| formula | method | remark | barrier height Φ_Bn [eV] | barrier height Φ_Bp [eV] |
|---|---|---|---|---|
| Tl(0001)/ML ZrSe2 junction | r2SCAN+rVV10 with HSE06 band edges | this method failed a lab check: a barrier's change between two contacts, against spectra | 0.209 | 0.833 |
| monolayer GaTe on Pt(111) | r2SCAN+rVV10 with HSE06 band edges | this method failed a lab check: a barrier's change between two contacts, against spectra | 0.946 | 1.18 |
| film of Au(110) on Ag2O3(010) | r2SCAN+rVV10 with HSE06 band edges | this method failed a lab check: a barrier's change between two metals on one substrate | 0.540 | 1.16 |
| film of Hf5Ge3(0001) on hexagonal Si3N4(0001) | r2SCAN+rVV10 with HSE06 band edges | this method failed a lab check: a barrier's change between two metals on one substrate | 3.27 | 2.52 |
| I4/m Ti5Te4(110) on F-43m BeTe(110) | r2SCAN+rVV10 with HSE06 band edges | this method failed a lab check: a barrier's change between two metals on one substrate | 0.676 | 1.71 |
| P-6m2 WC(11-20) on Pbcn MgNb2O6(100) | r2SCAN+rVV10 with HSE06 band edges | this method failed a lab check: a barrier's change between two metals on one substrate | 0.84 | 4.34 |
| film of Y4C5(100) on Li2S(110) | r2SCAN+rVV10 with HSE06 band edges | this method failed a lab check: a barrier's change between two metals on one substrate | 1.43 | 2.89 |
| film of hexagonal NbN(10-10) on ZnTe(110) | r2SCAN+rVV10 with HSE06 band edges | this method failed a lab check: a barrier's change between two metals on one substrate | 1.68 | 0.357 |